formula	symmetry	system	theory	result
UFeGeN	P4/nmm	-	r2SCAN	volume 15.7 Å³ per atom
Na$_{3}$AgO$_{2}$	Ibam	Sr at the Ag position (SrAg)	r2SCAN with HSE06 band edges	transition level above valence band (+1/0) 2.08 eV; transition level below conduction band (+1/0) 0.20 eV